DFT results

gadolinium ruthenium phosphide (GdRu₂P₂) in I4/mmm, no. 139 by r²SCAN → Ru–P nearest-neighbor distance 2.34 angstrom, Gd–P nearest-neighbor distance 3.11 angstrom
strontium chromium oxide (Sr₃Cr₂O₈) in P1̄, no. 2 by r2SCAN+U → Cr–O nearest-neighbor distance 1.68 angstrom, Sr–O nearest-neighbor distance 2.41 angstrom
rubidium calcium uranium selenide (Rb₃Ca₂USe₆) in C2/m, no. 12 by r2SCAN+rVV10 → U–Se nearest-neighbor distance 2.78 angstrom, Ca–Se nearest-neighbor distance 2.96 angstrom, Rb–Se nearest-neighbor distance 3.37 angstrom
Br₇ISc₃ in Cm, no. 8 by r2SCAN+rVV10 → Sc–Br nearest-neighbor distance 2.65 angstrom, Sc–I nearest-neighbor distance 2.91 angstrom
Ca4Mg3Zn in P4/mmm by r²SCAN → Ca–Zn nearest-neighbor distance 3.21 angstrom, Ca–Mg nearest-neighbor distance 3.42 angstrom
O₄SmY in Cm, no. 8 by r²SCAN → shortest O–O distance 1.49 angstrom, Y–O nearest-neighbor distance 2.26 angstrom, Sm–O nearest-neighbor distance 2.29 angstrom
Ba2Ca2BiSbN in I4mm by r2SCAN+rVV10 → Ca–N nearest-neighbor distance 2.49 angstrom, Ba–N nearest-neighbor distance 2.83 angstrom, Ca–Sb nearest-neighbor distance 3.33 angstrom, Ca–Bi nearest-neighbor distance 3.38 angstrom
yttrium silver tungsten oxide (YAgW₂O₈) in P1, no. 1 by r²SCAN → W–O nearest-neighbor distance 1.77 angstrom, Ag–O nearest-neighbor distance 2.19 angstrom, Y–O nearest-neighbor distance 2.25 angstrom
tantalum niobium oxide (TaNb₂O₆) in P4₂/mnm, no. 136 by r²SCAN → Ta–O nearest-neighbor distance 1.95 angstrom, Nb–O nearest-neighbor distance 2.03 angstrom
KPbBiSe3 in P21/m by r2SCAN+rVV10 → Pb–Se nearest-neighbor distance 2.93 angstrom, Bi–Se nearest-neighbor distance 2.95 angstrom, K–Se nearest-neighbor distance 3.23 angstrom
calcium palladium silicide (Ca₂Pd₆Si) in R3̄m, no. 166 by r²SCAN → Pd–Si nearest-neighbor distance 2.33 angstrom, Ca–Pd nearest-neighbor distance 2.95 angstrom
strontium nickel ruthenium phosphide (SrNiRuP₂) in I4̄m2, no. 119 by r²SCAN → Ni–P nearest-neighbor distance 2.29 angstrom, Ru–P nearest-neighbor distance 2.29 angstrom, Sr–P nearest-neighbor distance 3.24 angstrom
titanium indium oxide (Ti₉In₃O₂) in C2, no. 5 by r²SCAN → Ti–O nearest-neighbor distance 2.10 angstrom, Ti–In nearest-neighbor distance 2.87 angstrom
intermetallic Sr₄AuSn in C2/c, no. 15 by r²SCAN → Sr–Au nearest-neighbor distance 3.18 angstrom, Sr–Sn nearest-neighbor distance 3.41 angstrom
SrNb5Se8 in C2/m by r²SCAN → Nb–Se nearest-neighbor distance 2.50 angstrom, Sr–Se nearest-neighbor distance 3.20 angstrom
CaCuW2O8 in P-1 by r²SCAN → W–O nearest-neighbor distance 1.75 angstrom, Cu–O nearest-neighbor distance 1.89 angstrom, Ca–O nearest-neighbor distance 2.28 angstrom
intermetallic Ti₅FeCo₄ in P4/mmm, no. 123 by r²SCAN → Ti–Co nearest-neighbor distance 2.57 angstrom, Ti–Fe nearest-neighbor distance 2.57 angstrom
intermetallic YHfRu₂ in P4/mmm, no. 123 by r²SCAN → Hf–Ru nearest-neighbor distance 2.86 angstrom, Y–Ru nearest-neighbor distance 2.86 angstrom
C₄H₁₇N₂O₁₂P₃Zn₂ in Pc, no. 7 by r2SCAN+rVV10 → H–O nearest-neighbor distance 1.01 angstrom, N–H nearest-neighbor distance 1.03 angstrom, H–C nearest-neighbor distance 1.09 angstrom, P–O nearest-neighbor distance 1.50 angstrom, Zn–O nearest-neighbor distance 1.90 angstrom
Nb₂NiS₄Se₂ in C2/m, no. 12 by r2SCAN+rVV10 → Ni–S nearest-neighbor distance 2.18 angstrom, Ni–Se nearest-neighbor distance 2.32 angstrom, Nb–S nearest-neighbor distance 2.49 angstrom
intermetallic MgNiPt₆ in P4/mmm, no. 123 by r²SCAN → Ni–Pt nearest-neighbor distance 2.72 angstrom, shortest Pt–Pt distance 2.72 angstrom, Mg–Pt nearest-neighbor distance 2.75 angstrom
intermetallic CaLa₆Sc in P4/mmm, no. 123 by r²SCAN → shortest La–La distance 3.66 angstrom, La–Sc nearest-neighbor distance 3.66 angstrom, Ca–La nearest-neighbor distance 3.73 angstrom
strontium tantalum sulfide (Sr₁₇Ta₁₀S₄₂) in P1, no. 1 by r2SCAN+rVV10 → Ta–S nearest-neighbor distance 2.24 angstrom, Sr–S nearest-neighbor distance 2.93 angstrom
calcium palladium fluoride (CaPdF₆) in R3̄, no. 148 by r²SCAN → Pd–F nearest-neighbor distance 1.91 angstrom, Ca–F nearest-neighbor distance 2.27 angstrom
intermetallic Ni₃Rh₄Ir in C2/m, no. 12 by r²SCAN → Ni–Rh nearest-neighbor distance 2.57 angstrom, Rh–Ir nearest-neighbor distance 2.62 angstrom
GaS₉SbSm₄ in Aea2, no. 41 by r²SCAN → Ga–S nearest-neighbor distance 2.28 angstrom, Sb–S nearest-neighbor distance 2.45 angstrom, Sm–S nearest-neighbor distance 2.74 angstrom
intermetallic Sr₃MgZn₃ in Cmcm, no. 63 by r²SCAN → shortest Zn–Zn distance 2.66 angstrom, Mg–Zn nearest-neighbor distance 2.92 angstrom, Sr–Zn nearest-neighbor distance 3.28 angstrom
intermetallic Sr₂RhAl₂ in R3̄m, no. 166 by r²SCAN → Rh–Al nearest-neighbor distance 2.53 angstrom, Sr–Al nearest-neighbor distance 3.28 angstrom
Ho₂O₁₄S₂Te₂Zn in P1̄, no. 2 by r²SCAN → S–O nearest-neighbor distance 1.47 angstrom, Te–O nearest-neighbor distance 1.88 angstrom, Zn–O nearest-neighbor distance 2.02 angstrom, Ho–O nearest-neighbor distance 2.24 angstrom
calcium hafnium oxide (CaHfO₃) in R3̄c, no. 167 by r²SCAN → Hf–O nearest-neighbor distance 2.08 angstrom, Ca–O nearest-neighbor distance 2.31 angstrom
nickel sulfide (Ni₃S₈) in R3̄, no. 148 by r²SCAN → shortest S–S distance 2.03 angstrom, Ni–S nearest-neighbor distance 2.36 angstrom
Ac₂AsBr₂ in R3̄m, no. 166 by r2SCAN+rVV10 → Ac–As nearest-neighbor distance 3.12 angstrom, Ac–Br nearest-neighbor distance 3.20 angstrom